{"compound": "Sc2ZrNi4Ge4", "space_group": "Immm", "method": "r2SCAN meta-GGA", "nearest neighbours (Ni–Ge) [Å]": 2.39, "nearest neighbours (Zr–Ge) [Å]": 2.77, "nearest neighbours (Sc–Ge) [Å]": 2.78}
{"compound": "RhPt6Cu", "space_group": "P4/mmm", "method": "r2SCAN meta-GGA", "nearest neighbours (Pt–Cu) [Å]": 2.73, "nearest neighbours (Pt–Pt) [Å]": 2.73, "nearest neighbours (Rh–Pt) [Å]": 2.75}
{"compound": "trigonal RbNiCr2O8", "space_group": "P-3, No. 147", "method": "r2SCAN+U", "nearest neighbours (Cr–O) [Å]": 1.60, "nearest neighbours (Ni–O) [Å]": 1.93, "nearest neighbours (Rb–O) [Å]": 3.00}
{"compound": "K2NaMnCl6", "space_group": "I4/m", "method": "r2SCAN+U+rVV10", "nearest neighbours (Mn–Cl) [Å]": 2.30, "nearest neighbours (Na–Cl) [Å]": 2.69, "nearest neighbours (K–Cl) [Å]": 3.21}
{"compound": "monoclinic Sr2Ni2Sn2N", "space_group": "C2/m, No. 12", "method": "r2SCAN meta-GGA", "nearest neighbours (Ni–N) [Å]": 1.74, "nearest neighbours (Ni–Sn) [Å]": 2.55, "nearest neighbours (Sr–N) [Å]": 2.74}
{"compound": "monoclinic Ba3Th2UN6", "space_group": "C2/m, No. 12", "method": "r2SCAN meta-GGA", "nearest neighbours (U–N) [Å]": 2.31, "nearest neighbours (Th–N) [Å]": 2.50, "nearest neighbours (Ba–N) [Å]": 2.89}
{"compound": "tetragonal ScMg4Ag", "space_group": "P4/mmm, No. 123", "method": "r2SCAN meta-GGA", "nearest neighbours (Mg–Ag) [Å]": 2.85, "nearest neighbours (Mg–Mg) [Å]": 3.10, "nearest neighbours (Sc–Mg) [Å]": 3.17}
{"compound": "orthorhombic YPtAu", "space_group": "Cmcm, No. 63", "method": "r2SCAN meta-GGA", "nearest neighbours (Pt–Pt) [Å]": 2.67, "nearest neighbours (Pt–Au) [Å]": 2.77, "nearest neighbours (Y–Pt) [Å]": 2.88}
{"compound": "cubic ScRuRhSb", "space_group": "F-43m, No. 216", "method": "r2SCAN meta-GGA", "nearest neighbours (Ru–Sb) [Å]": 2.77, "nearest neighbours (Sc–Rh) [Å]": 2.77, "nearest neighbours (Sc–Ru) [Å]": 2.77}
{"compound": "tetragonal TiRhIn5", "space_group": "P4/mmm, No. 123", "method": "r2SCAN meta-GGA", "nearest neighbours (Rh–In) [Å]": 2.72, "nearest neighbours (In–In) [Å]": 3.02, "nearest neighbours (Ti–In) [Å]": 3.07}
{"compound": "orthorhombic Sr3OsN3", "space_group": "Cmcm, No. 63", "method": "r2SCAN meta-GGA", "nearest neighbours (Os–N) [Å]": 1.87, "nearest neighbours (Sr–N) [Å]": 2.51}
{"compound": "Cu3Au4", "space_group": "I4/mmm", "method": "r2SCAN meta-GGA", "nearest neighbours (Cu–Cu) [Å]": 2.47, "nearest neighbours (Cu–Au) [Å]": 2.65}
{"compound": "tetragonal La2RhAgC", "space_group": "P4/mmm, No. 123", "method": "r2SCAN meta-GGA", "nearest neighbours (Rh–C) [Å]": 1.94, "nearest neighbours (La–C) [Å]": 2.69, "nearest neighbours (La–Ag) [Å]": 3.31}
{"compound": "monoclinic CsCoF3", "space_group": "C2/m, No. 12", "method": "r2SCAN+U", "nearest neighbours (Co–F) [Å]": 2.04, "nearest neighbours (Cs–F) [Å]": 3.10}
{"compound": "tetragonal CsLiZnTe2", "space_group": "I-4m2, No. 119", "method": "r2SCAN+rVV10", "nearest neighbours (Li–Te) [Å]": 2.72, "nearest neighbours (Zn–Te) [Å]": 2.72, "nearest neighbours (Cs–Te) [Å]": 3.90}
{"compound": "orthorhombic K2Pd3NpS6", "space_group": "Fmmm, No. 69", "method": "r2SCAN meta-GGA", "nearest neighbours (Pd–S) [Å]": 2.35, "nearest neighbours (Np–S) [Å]": 2.71, "nearest neighbours (K–S) [Å]": 3.21}